Sc6Al2O (Fm-3m, cubic) was studied in DFT-r2SCAN, where its zero-point lattice expansion ΔV/V equals 0.59 % of volume, its equilibrium volume at 300 K equals 19.37 Å3/atom, its ρ(300 K) equals 3.24 g/cm3, its static-lattice bulk modulus equals 84 GPa, its incompressibility at 0 K equals 82 GPa and its incompressibility at 300 K equals 81 GPa.